{"formula": "SrPdNiSb₂ (strontium palladium nickel antimonide)", "sg": "P4/nmm", "case": "(100) slab, 4.5 Å slab", "xc": "PBEsol+DMFT", "Sommerfeld coefficient [mJ/(mol K²)]": 10.825}